LaAlMoO6 (P312) was studied in r²SCAN, where its piezoelectric stress coefficient e_33 maximized over crystal orientation equals 0.06 C/m², its piezoelectric coefficient d_33 maximized over crystal orientation equals 5.3 pC/N, its maximum shear piezoelectric charge constant equals 28.1 pC/N, its abs(d_h) equals 0.0 pC/N, its maximum g_33 over all directions equals 19.2 mV m/N and its max. thickness-mode k² equals 0.0 %.

Within DD-RSH-CAM, Cu substituting for Ga (Cu_Ga) in zinc-blende GaAs (remark: further charges may be stable) is found to have a ZPL (h⁺ capture at q = -2) of 0.86 eV, a relaxation energy E_rel (hole capture, initial charge -2) of 0.24 eV, a mean phonon energy E_ph for capture of a hole by the -2 charge state of 17 meV, a lower-bound estimate of the Huang–Rhys parameter S for hole trapping in charge state -2 of 13.8, a classical hole capture barrier (q = -2) of 0.40 eV and a photoluminescence peak energy for radiative recombination of a valence-band hole with the defect in charge state -2 of 0.62 eV.

TlSbF6 (C2/m) was studied in LDA (remark: doubtful: it includes the strain energy of another functional's geometry), where its enthalpy of formation equals -2.38 eV per atom.

TiV2MoS6 (R3) was studied in r²SCAN, where its lowest Γ-point phonon frequency excluding acoustic modes (imaginary reported as negative) equals 52.46 1/cm.

TaRuN2 (Pmm2) was studied in HSE06, where its density of states within about 0.2 eV of the Fermi energy equals 0.257 states/eV per atom and its average v_F equals 5.314 10⁵ m/s.

BiCrAsO6 (C2) was studied in r²SCAN+U, where its energy above hull (E_hull) equals 42 meV per atom, its mass per unit volume equals 6.72 g cm⁻³ and its energy of formation including the spin-orbit interaction equals -1.609 eV per atom.

Within r²SCAN, Cs2Au2Cd3 (C2/m) is found to have an imaginary part of the interband dielectric function at 3 eV of 3.2 and an imaginary part of the interband dielectric function at 5 eV of 3.0.

ordered CoPSe0.25S0.75 (R3) was studied in LDA+U, where its K_0 equals 178 GPa.